Computed values

At the DFT-HSE06 level, Na3Ag3CuF8 [C2/m] shows a sizes of the largest moments within atomic spheres (Cu) of 0.82 μB.

At the DFT-HSE06 level, ULi₆KO₆ [R-3m] shows a sizes of the largest moments within atomic spheres (U) of 0.89 μB.